Task: estimate the HSE06 hybrid DFT result for TiZr₃Nb₂N₆ (#187).
Answer: unit cell volume 131.1 Å³ and number of formula units Z 1

Q: What does r2SCAN+rVV10 give for Hf₃S₅Te (#157)?
A: The unit cell volume (9 atoms) is 219.9 Å³.

Q: What does SevenNet-0 (machine-learned potential) give for HfZr2TiO8 (I-4)?
A: The unit cell volume is 271.4 Å³ and the number of atoms in the cell is 24.

Q: What does r2SCAN meta-GGA give for RbLi(BH₄)₂ (#36)?
A: The unit cell volume (48 atoms) is 501.1 Å³.

Task: estimate the HSE06 hybrid DFT result for zinc-blende GaP.
Answer: unit cell volume 163.4 Å³ and number of atoms in the cell 8

Q: What does SevenNet-0 (machine-learned potential) give for PbLaScO₄ (#107)?
A: The unit cell volume (Z = 2) is 213.1 Å³.

Task: estimate the r2SCAN+rVV10 result for Cs₃Al₂H₃F₆ (#194).
Answer: unit cell volume 504.3 Å³, number of formula units Z 2 and volume per atom 18.01 Å³

Task: estimate the DFT (PBE) result for B2 MgAg.
Answer: unit cell volume 36.90 Å³, number of atoms in the cell 2 and volume per atom 18.45 Å³

Task: estimate the DFT (PBEsol) result for Ru₂CuAl₉ (#164).
Answer: unit cell volume (12 atoms) 170.9 Å³

Q: What does r2SCAN meta-GGA give for La₂Sc₂Sn₂N (#139)?
A: The unit cell volume is 344.9 Å³ and the number of formula units Z is 2.

Q: What does MACE-MPA-0 (machine-learned potential) give for Co₂Pd₃Si₁₀ (#139)?
A: The unit cell volume (30 atoms) is 448.4 Å³.

Task: estimate the BLYP result for β-KBiSe₂.
Answer: unit cell volume (hexagonal axes) 398.5 Å³ and number of atoms in the cell 12

Q: What does rev-vdW-DF2 give for cubic PbTiO3 (Pm-3m)?
A: The unit cell volume (Z = 1) is 61.06 Å³.

Q: What does SevenNet-l3i5+D3(BJ) (machine-learned potential) give for AgBiO2 (P4mm)?
A: The unit cell volume (4 atoms) is 60.89 Å³.

Q: What does DFT-LDA give for zinc-blende SiGe (#216)?
A: The unit cell volume is 167.5 Å³, the number of formula units Z is 4 and the volume per atom is 20.94 Å³.

Task: estimate the PET-OMAD-S (machine-learned potential) result for rock-salt MgSe (Fm-3m).
Answer: unit cell volume 161.6 Å³ and number of formula units Z 4

Task: estimate the MACE-MPA-0 (machine-learned potential) result for Pd2Ni3 (R-3m).
Answer: unit cell volume (hexagonal axes) 193.4 Å³ and number of atoms in the cell 15

Q: What does PET-MAD-S 1.6 (machine-learned potential) give for TaW₂Mo (#47)?
A: The unit cell volume (4 atoms) is 65.34 Å³.

Q: What does HSE06 hybrid DFT give for TaAl (#65)?
A: The unit cell volume is 66.27 Å³, the number of formula units Z is 2 and the volume per atom is 16.57 Å³.

Task: estimate the r2SCAN+rVV10 result for Zn3Zr2O7 (Cmc21).
Answer: unit cell volume 546.7 Å³, number of atoms in the cell 48 and volume per atom 11.39 Å³

Task: estimate the PBE+D3(BJ) result for Zr₄S₃Se₃Te₂ (#6).
Answer: unit cell volume 299.4 Å³ and number of formula units Z 1

Q: What does r2SCAN meta-GGA give for B1 BaO?
A: The unit cell volume is 170.4 Å³, the number of formula units Z is 4 and the volume per atom is 21.30 Å³.

Task: estimate the N12 result for NbO (Pm-3m).
Answer: unit cell volume 73.20 Å³, number of atoms in the cell 6 and volume per atom 12.20 Å³

Task: estimate the r2SCAN meta-GGA result for CsKAs₂F₈ (#5).
Answer: unit cell volume 450.2 Å³ and number of formula units Z 2